Calculated properties

## PuNi2Ge2 [I4/mmm]
r2SCAN results
total spin moment: 0.00 μB per formula unit

## orthorhombic Fe3CoPt4Ni4 [No. 25]
TPSS results
remark: another spin order may be lower
total spin moment: 15.24 μB per formula unit

## rhombohedral Ni4Al3Si [No. 146]
r2SCAN results
total spin moment: 0.00 μB per formula unit

## hexagonal Ba2SrC6F5 [No. 194]
r2SCAN results
total spin moment: 0.00 μB per formula unit